Calculated properties

formula; symmetry; method; remark; result
ThPbRb₂Se₄; No. 10; r2SCAN+rVV10; -; "maximum phonon frequency 198 cm⁻¹; highest zone-centre LO frequency 198 cm⁻¹; first moment of the normalized phonon density of states 99 cm⁻¹; first-moment Debye temperature 190 K; largest phonon band gap 0 cm⁻¹; phonon zero-point energy EZP 18.4 meV per atom"
alpha-RbN3; I4/mcm; r2SCAN; -; "maximum phonon frequency 2157 cm⁻¹; highest zone-centre LO frequency 2157 cm⁻¹; first moment of the normalized phonon density of states 474 cm⁻¹; first-moment Debye temperature 910 K; largest phonon band gap 737 cm⁻¹; phonon zero-point energy EZP 88.2 meV per atom"
FeBe₂Y₂Si₂O₁₀; No. 14; r2SCAN+U; -; "maximum phonon frequency 1105 cm⁻¹; highest zone-centre LO frequency 1093 cm⁻¹; first moment of the normalized phonon density of states 481 cm⁻¹; first-moment Debye temperature 923 K; largest phonon band gap 51 cm⁻¹; phonon zero-point energy EZP 89.5 meV per atom"
delafossite PdCoO₂; No. 166; r2SCAN+U; may be too low, without LO-TO splitting; maximum phonon frequency 740 cm⁻¹
In₂CoTeO₈; No. 65; r2SCAN+U; may be too low, without LO-TO splitting; maximum phonon frequency 793 cm⁻¹
SnAg₂Cl₆; No. 148; r2SCAN+rVV10; -; "maximum phonon frequency 319 cm⁻¹; highest zone-centre LO frequency 319 cm⁻¹; first moment of the normalized phonon density of states 150 cm⁻¹; first-moment Debye temperature 287 K; largest phonon band gap 36 cm⁻¹; phonon zero-point energy EZP 27.8 meV per atom"
Mo₃YLiO₈; No. 156; r2SCAN+U; -; "maximum phonon frequency 815 cm⁻¹; highest zone-centre LO frequency 815 cm⁻¹; first moment of the normalized phonon density of states 374 cm⁻¹; first-moment Debye temperature 717 K; largest phonon band gap 88 cm⁻¹; phonon zero-point energy EZP 69.5 meV per atom"
ZnMgSrF₆; No. 163; r2SCAN; -; "maximum phonon frequency 529 cm⁻¹; highest zone-centre LO frequency 529 cm⁻¹; first moment of the normalized phonon density of states 261 cm⁻¹; first-moment Debye temperature 501 K; largest phonon band gap 0 cm⁻¹; phonon zero-point energy EZP 48.6 meV per atom"
RuInCa₂O₆; No. 14; r2SCAN; -; "maximum phonon frequency 731 cm⁻¹; first moment of the normalized phonon density of states 332 cm⁻¹; first-moment Debye temperature 636 K; largest phonon band gap 76 cm⁻¹; phonon zero-point energy EZP 61.7 meV per atom; heat capacity per unit mass at constant volume and 298 K 0.504 J/(g K)"